First-principles data

| Compound | Symmetry | Case | Functional | Formation energy [eV per atom] | observed |
|---|---|---|---|---|---|
| orthorhombic TbNiGa4 | Cmcm, no. 63 | - | r2SCAN meta-GGA | -0.58 | - |
| InAsSb (Sb fraction 0.889) | F-43m, no. 216 | configurationally random alloy | r2SCAN+rVV10 | -0.21 | - |
| monoclinic KTlHgS2 | P2/c, no. 13 | - | r2SCAN+rVV10 | -0.61 | - |
| tetragonal Al4La | I4/mmm, no. 139 | - | DFT (PBEsol) | -0.19 | Al4La (β'): formation enthalpy = -176 kJ/mol, or -0.365 eV/atom |